Computed values

r2SCAN+rVV10 gives rhombohedral Na$_3$Tl$_3$HgCl$_8$ [R$\bar{3}$m] a mean Bader charge (Na) of 0.88 e, a mean Bader charge (Tl) of 0.73 e, a mean Bader charge (Hg) of 0.94 e and a mean Bader charge (Cl) of -0.72 e.